Computed values

When the (010) surface of SrAgAl2Si (Imm2) (10.9 Å film) is calculated with DFT (r2SCAN), the WF is 3.63 eV.
When the (11-1) surface of ScTa2O6 (P21/c) is calculated with r²SCAN+rVV10, the WF is 4.01 eV.